r2SCAN meta-GGA gives interstitial Be in alpha-NbO2 in I41/a a volume that one added Be atom takes up of 6.0 Å³ and a change of the cell's net moment with one Be atom added of 0.00 μB.